First-principles data

With r2SCAN+rVV10, we obtain for C28H32NiP2S2 (P-1) a DOS effective mass m_d* of the conduction band of 8.9 m₀, an effective DOS N_c (T = 300 K) of 6.7e+20 cm^-3, a CB1–CB2 separation of 0.40 eV, a hole DOS mass m_dh of 18 m₀, an effective density of states in the valence band at 300 K of 2e+21 cm^-3 and a ΔE(VB1–VB2) of 0.38 eV.
Calculations on Fe2RuBr8 (iron ruthenium bromide) (C2/m) with r2SCAN+U+rVV10 yield a DOS effective mass m_d* of the conduction band of 7.5 m₀, an effective DOS N_c (T = 300 K) of 5.2e+20 cm^-3, a separation between the lowest conduction band and the next one of the same spin of 0.26 eV, an effective mass of holes of 4.3 m₀, a hole DOS mass m_dh of 4.3 m₀ and an effective density of states in the valence band at 300 K of 2.2e+20 cm^-3.
With r2SCAN+rVV10, we obtain for K3Os(SO2)(CN)4·H2O (P-1) a DOS effective mass m_d* of the conduction band of 16 m₀, an effective DOS N_c (T = 300 K) of 1.7e+21 cm^-3, a CB1–CB2 separation of 1.28 eV, a hole DOS mass m_dh of 17 m₀, an effective density of states in the valence band at 300 K of 1.8e+21 cm^-3 and a ΔE(VB1–VB2) of 0.25 eV.
Calculations on Li4PbCrO6 (lithium lead chromium oxide) (C2) with r2SCAN yield a DOS effective mass m_d* of the conduction band of 13 m₀, an effective DOS N_c (T = 300 K) of 1.2e+21 cm^-3, a separation between the lowest conduction band and the next one of the same spin of 1.15 eV, an effective mass of holes of 11 m₀, a hole DOS mass m_dh of 13 m₀ and an effective density of states in the valence band at 300 K of 1.2e+21 cm^-3.
Calculations on CsSrPuCl6 (P-31c) with r2SCAN+rVV10 yield a DOS effective mass m_d* of the conduction band of 17 m₀, an effective DOS N_c (T = 300 K) of 1.7e+21 cm^-3, a separation between the lowest conduction band and the next one of the same spin of 0.00 eV, an energy distance to the bottom of the conduction band of opposite spin of 1.65 eV, a hole DOS mass m_dh of 23 m₀ and an effective density of states in the valence band at 300 K of 2.8e+21 cm^-3.
With r2SCAN, we obtain for RbK2LiH4 (Cmcm) a DOS effective mass m_d* of the conduction band of 1.2 m₀, an effective DOS N_c (T = 300 K) of 3.5e+19 cm^-3, a CB1–CB2 separation of 0.43 eV, an effective mass of holes of 5.6 m₀, a hole DOS mass m_dh of 9.0 m₀ and an effective density of states in the valence band at 300 K of 6.8e+20 cm^-3.
With r2SCAN+U+rVV10, we obtain for CuFe2Cl6 (copper iron chloride) (Cc) a DOS effective mass m_d* of the conduction band of 15 m₀, an effective DOS N_c (T = 300 K) of 1.4e+21 cm^-3, a separation between the lowest conduction band and the next one of the same spin of 2.07 eV, an effective mass of holes of 17 m₀, a hole DOS mass m_dh of 12 m₀ and an effective density of states in the valence band at 300 K of 1e+21 cm^-3.
Calculations on Tl2ReF6 (thallium rhenium fluoride) (P-3m1) with r2SCAN yield a DOS effective mass m_d* of the conduction band of 16 m₀, an effective DOS N_c (T = 300 K) of 1.7e+21 cm^-3, a separation between the lowest conduction band and the next one of the same spin of 0.00 eV, an effective mass of holes of 27 m₀, a hole DOS mass m_dh of 24 m₀ and an effective density of states in the valence band at 300 K of 2.9e+21 cm^-3.
Calculations on KSmF4 (potassium samarium fluoride) (Pnma) with r2SCAN yield a DOS effective mass m_d* of the conduction band of 0.71 m₀, an effective DOS N_c (T = 300 K) of 1.5e+19 cm^-3, a CB1–CB2 separation of 0.02 eV, an effective mass of holes of 18 m₀, a hole DOS mass m_dh of 23 m₀ and an effective density of states in the valence band at 300 K of 2.8e+21 cm^-3.
With r2SCAN+U, we obtain for ZrV2O6 (zirconium vanadium oxide) (Cm) a DOS effective mass m_d* of the conduction band of 7.0 m₀, an effective DOS N_c (T = 300 K) of 4.6e+20 cm^-3, a separation between the lowest conduction band and the next one of the same spin of 0.17 eV, an effective mass of holes of 22 m₀, a hole DOS mass m_dh of 18 m₀ and an effective density of states in the valence band at 300 K of 2e+21 cm^-3.
Calculations on C8H8AgN3O3 (P-1) with r2SCAN+rVV10 yield a DOS effective mass m_d* of the conduction band of 6.6 m₀, an effective DOS N_c (T = 300 K) of 4.3e+20 cm^-3, a CB1–CB2 separation of 0.07 eV, an effective mass of holes of 2.9 m₀, a hole DOS mass m_dh of 4.2 m₀ and an effective density of states in the valence band at 300 K of 2.1e+20 cm^-3.
With r2SCAN, we obtain for Na3AlS3 (P21/c) a DOS effective mass m_d* of the conduction band of 0.32 m₀, an effective DOS N_c (T = 300 K) of 4.6e+18 cm^-3, a CB1–CB2 separation of 1.04 eV, an effective mass of holes of 3.6 m₀, a hole DOS mass m_dh of 5.6 m₀ and an effective density of states in the valence band at 300 K of 3.3e+20 cm^-3.